First-principles data

[strained cells' levels (r2SCAN, without spin-orbit coupling)] Mg₂S₃Zn in Cc, monoclinic: electrons' deformation potential = 4.2 eV
[strained cells' levels (r2SCAN, without spin-orbit coupling)] BrIK₂Na₂Sb₂Sn₂ in R3m, rhombohedral, temperature: 600, bands: hse06, carriers: electrons, doping: 19: electrons' deformation potential = 2.1 eV
[strained cells' levels (r2SCAN, without spin-orbit coupling)] AgIn5Se8 in P-42m: electrons' deformation potential = 1.8 eV
[strained cells' levels (r2SCAN, without spin-orbit coupling)] YScTe2Se2 in P21/c, temperature: 600, bands: hse06, carriers: electrons, doping: 19: electrons' deformation potential = 4.0 eV
[strained cells' levels (r2SCAN, without spin-orbit coupling)] CdGaSbTe in Pmn2₁, orthorhombic, temperature: 300, bands: hse06, carriers: electrons, doping: 19: electrons' deformation potential = 7.1 eV
[strained cells' levels (r2SCAN, without spin-orbit coupling)] BeHgTe₂ in I4̄2d, tetragonal: electrons' deformation potential = 3.1 eV